Simulation summary

At the HSE06 hybrid DFT level, tetragonal NpPaLu₂O₈ (I-4m2, #119) shows a unit cell volume of 295.4 Å³, a number of formula units Z of 2 and a volume per atom of 12.31 Å³.

According to r2SCAN meta-GGA, Heusler PbPd₂Dy has a unit cell volume of 320.9 Å³ and a number of atoms in the cell of 16.